DFT results

DFT (PBEsol) run on PbHgAsBr (space group R3m) finished: unit-cell volume (hexagonal axes, Z = 3) = 423.6 Å³
r²SCAN+rVV10 run on Cs4Au2(CN)Cl (space group No. 160) finished: unit-cell volume (hexagonal axes, 27 atoms) = 875.3 Å³
rev-vdW-DF2 run on YAlB2N4 (space group No. 187) finished: unit-cell volume = 93.38 Å³, number of atoms in the cell = 8
GFN1-xTB (tight binding) run on Ga2PAs (space group No. 156) finished: unit-cell volume = 92.68 Å³, number of formula units Z = 1, volume per atom = 23.17 Å³
HSE06 hybrid DFT run on LiBSe2 (space group No. 122) finished: unit-cell volume (Z = 4) = 281.4 Å³
DFT (PBEsol) run on InAsF6 (space group R-3) finished: unit-cell volume (hexagonal axes, 24 atoms) = 367.0 Å³
r2SCAN meta-GGA run on LuRu3B (space group No. 221) finished: unit-cell volume = 71.37 Å³, number of atoms in the cell = 5, volume per atom = 14.27 Å³
PET-OMat-S (machine-learned potential) run on FeCo4 (space group C2/m) finished: unit-cell volume = 110.4 Å³, number of atoms in the cell = 10, volume per atom = 11.04 Å³
r²SCAN+D3(BJ) run on Ge2Sn3S2Se8 (space group No. 156) finished: unit-cell volume (15 atoms) = 362.7 Å³
r2SCAN meta-GGA run on SrSeO4 (space group No. 88) finished: unit-cell volume = 334.1 Å³, number of formula units Z = 4
DFT (PBE) run on Na2FeAlO4 (space group No. 7) finished: unit-cell volume = 215.0 Å³, number of atoms in the cell = 16
r²SCAN+rVV10 run on Ba2SnTeS5 (space group Cmc21) finished: unit-cell volume = 1004 Å³, number of atoms in the cell = 36
DFT-LDA run on AlCo3Ge2 (space group No. 191) finished: unit-cell volume = 78.69 Å³, number of formula units Z = 1
r²SCAN+rVV10 run on RbAlSb2 (space group No. 136) finished: unit-cell volume (16 atoms) = 552.6 Å³
r2SCAN meta-GGA run on Ni4RhH4 (space group No. 87) finished: unit-cell volume (Z = 2) = 129.2 Å³
BEEF-vdW run on C14 NbMn2 finished: unit-cell volume = 161.9 Å³, number of formula units Z = 4, volume per atom = 13.49 Å³
PET-OMAD-S+D3(BJ) (machine-learned potential) run on TlMgGaI2Br4 (space group No. 5) finished: unit-cell volume (18 atoms) = 563.4 Å³
r2SCAN meta-GGA run on Ti4CoSb2 (space group No. 140) finished: unit-cell volume (Z = 4) = 516.3 Å³
r2SCAN meta-GGA run on Cs3Sb2(NO3)3F6 (space group C2/c) finished: unit-cell volume = 1666 Å³, number of formula units Z = 4
r2SCAN meta-GGA run on BaBr6 (space group C2/c) finished: unit-cell volume (Z = 4) = 1018 Å³, volume per atom = 36.34 Å³
DFT (PBEsol) run on Sc6ZrNb (space group Pmm2) finished: unit-cell volume (8 atoms) = 177.2 Å³, volume per atom = 22.15 Å³
HSEsol run on vacancy-ordered double perovskite Rb2PdCl6 (space group Fm-3m) finished: unit-cell volume (36 atoms) = 964.4 Å³, volume per atom = 26.79 Å³
rev-vdW-DF2 run on CdHgSTe (space group No. 160) finished: unit-cell volume (hexagonal axes) = 749.1 Å³, number of atoms in the cell = 24
r2SCAN meta-GGA run on Ti10VSb5 (space group I422) finished: unit-cell volume = 582.4 Å³, number of formula units Z = 2, volume per atom = 18.20 Å³
r2SCAN meta-GGA run on Zn2C (space group No. 225) finished: unit-cell volume (Z = 4) = 137.8 Å³
PET-OMat-S (machine-learned potential) run on Ru5Rh (space group No. 187) finished: unit-cell volume (6 atoms) = 82.89 Å³
SOGGA run on TiMo2Ru (space group No. 71) finished: unit-cell volume = 117.5 Å³, number of atoms in the cell = 8
PBE+D3(BJ) run on NbSTe (space group No. 156) finished: unit-cell volume = 262.1 Å³, number of formula units Z = 4, volume per atom = 21.84 Å³
DFT (PBEsol) run on SnSi3 (space group P-4m2) finished: unit-cell volume = 186.2 Å³, number of formula units Z = 2, volume per atom = 23.28 Å³
DFT (PBEsol) run on Al4Pb (space group No. 164) finished: unit-cell volume = 99.70 Å³, number of formula units Z = 1
r²SCAN+rVV10 run on Cs4CrP2I2 (space group No. 10) finished: unit-cell volume = 746.5 Å³, number of atoms in the cell = 18
DFT-LDA run on Zr2CrN (space group No. 166) (remark: doubtful: it relaxed to a cell whose proportions differ from the given one's by over 8%) finished: unit-cell volume (hexagonal axes) = 171.6 Å³, number of formula units Z = 3